When a configurationally random alloy of V3Ge0.5Al0.5 (Pm-3n) is calculated with r2SCAN, the mean magnitude of ms(V) inside atomic spheres is 0.81 Bohr magnetons. We ran r2SCAN on a configurationally random alloy of La1.75Gd0.25O3 (P-3m1) and found that its mean magnitude of ms(Gd) inside atomic spheres is 6.85 Bohr magnetons.